Computed values

We ran DFT (r2SCAN) on Rb<sub>4</sub>Re<sub>2</sub>O<sub>9</sub> (P1) and found that its formation energy is -2.0 eV per atom.
We ran DFT (r2SCAN) on Sc2Mo2C3 (C2/m) and found that its formation energy is -0.5 eV per atom.
When HfGe<sub>2</sub>Si<sub>3</sub>N<sub>8</sub> (Cc) is calculated with DFT (r2SCAN), the formation energy is -0.9 eV per atom.
When KMn<sub>3</sub>AlO<sub>8</sub> (Cm) is calculated with r²SCAN+U, the formation energy is -2.2 eV per atom.